DFT results

TaPd4Au3 (space group C2/m) by r2SCAN meta-GGA => mean interband ε2 from 800 to 2500 nm 40
Nb$_2$PtN (space group Cmcm) by r2SCAN meta-GGA => mean interband ε2 from 800 to 2500 nm 39
La$_2$Cu$_2$Sn (space group Cmmm) by r2SCAN meta-GGA => mean interband ε2 from 800 to 2500 nm 36
HfFe$_2$Al$_5$ (space group I4/mmm) by r2SCAN meta-GGA => mean interband ε2 from 800 to 2500 nm 36
MgAu$_3$ (space group Cmcm) by r2SCAN meta-GGA => mean interband ε2 from 800 to 2500 nm 55
TiNbCu$_2$Sn$_4$ (space group P4mm) by r2SCAN meta-GGA => mean interband ε2 from 800 to 2500 nm 31
MgAgAu (space group Cmcm) by r2SCAN meta-GGA => mean interband ε2 from 800 to 2500 nm 42
YHfGe (space group I4/mmm) by r2SCAN meta-GGA => mean interband ε2 from 800 to 2500 nm 19